When CaP2N4 [Cc] is calculated with r²SCAN, the max. longitudinal piezo coefficient e is 1.43 C/m², the maximum longitudinal piezoelectric coefficient d33* is 15.3 pC/N, the max. piezo charge constant d (shear mode) is 27.1 pC/N, the hydrostatic charge coefficient dh (absolute value) is 7.2 pC/N, the maximum g33 over all directions is 141 mV m/N and the largest electromechanical coupling k_t² is 11.1 %.

When GaLa₅Se₈ [I4̄] is calculated with r2SCAN+rVV10 and r2SCAN, the max. longitudinal piezo coefficient e is 0.72 C/m², the maximum longitudinal piezoelectric coefficient d33* is 14.2 pC/N, the max. piezo charge constant d (shear mode) is 31.6 pC/N, the hydrostatic charge coefficient dh (absolute value) is 0.0 pC/N, the maximum g33 over all directions is 50.4 mV m/N and the largest electromechanical coupling k_t² is 1.9 %.

We ran r2SCAN and HSE06 on BaLaCuO₅B [P4bm] and found that its max. longitudinal piezo coefficient e is 1.33 C/m², its maximum longitudinal piezoelectric coefficient d33* is 8.9 pC/N, its max. piezo charge constant d (shear mode) is 7.2 pC/N, its hydrostatic charge coefficient dh (absolute value) is 6.6 pC/N, its maximum g33 over all directions is 51.6 mV m/N and its largest electromechanical coupling k_t² is 6.2 %.

We ran r2SCAN+rVV10 and r2SCAN on HfAg₄Te₄ [I4̄2m] and found that its max. longitudinal piezo coefficient e is 0.15 C/m², its maximum longitudinal piezoelectric coefficient d33* is 5.6 pC/N, its max. piezo charge constant d (shear mode) is 13.5 pC/N, its hydrostatic charge coefficient dh (absolute value) is 0.0 pC/N, its maximum g33 over all directions is 70.0 mV m/N and its largest electromechanical coupling k_t² is 0.4 %.

When strontium aluminate [C2] is calculated with r²SCAN, the max. longitudinal piezo coefficient e is 0.94 C/m², the maximum longitudinal piezoelectric coefficient d33* is 8.7 pC/N, the max. piezo charge constant d (shear mode) is 15.3 pC/N, the hydrostatic charge coefficient dh (absolute value) is 4.5 pC/N, the maximum g33 over all directions is 121 mV m/N and the largest electromechanical coupling k_t² is 9.1 %.

We ran r2SCAN+rVV10 and r2SCAN on InGaSe3 [Cmc21] and found that its max. longitudinal piezo coefficient e is 0.18 C/m², its hydrostatic charge coefficient dh (absolute value) is 0.9 pC/N, its largest electromechanical coupling k_t² is 0.2 %, its thin-film piezo coefficient e31f (max.) is 0.18 C/m² and its maximum energy harvesting figure of merit is 0.4 GPa.

We ran r²SCAN on InMg₂SbO₆ [R3] and found that its max. longitudinal piezo coefficient e is 0.41 C/m², its maximum longitudinal piezoelectric coefficient d33* is 1.7 pC/N, its max. piezo charge constant d (shear mode) is 3.6 pC/N, its hydrostatic charge coefficient dh (absolute value) is 2.0 pC/N, its maximum g33 over all directions is 19.7 mV m/N and its largest electromechanical coupling k_t² is 0.6 %.

We ran r²SCAN on Y₁₃Lu₃O₂₄ [P1] and found that its max. longitudinal piezo coefficient e is 0.03 C/m², its maximum longitudinal piezoelectric coefficient d33* is 0.2 pC/N, its max. piezo charge constant d (shear mode) is 0.3 pC/N, its hydrostatic charge coefficient dh (absolute value) is 0.1 pC/N, its maximum g33 over all directions is 1.4 mV m/N and its largest electromechanical coupling k_t² is 0.0 %.